{"formula": "Ni3Pb", "sg": "#221", "xc": "mBEEF", "electronic DOS in a window of about ±0.4 eV centered on the Fermi energy [states/eV per atom]": 0.808}
{"formula": "La2Cu3Ga4Al", "sg": "#115", "xc": "BEEF-vdW", "electronic DOS in a window of about ±0.4 eV centered on the Fermi energy [states/eV per atom]": 0.486}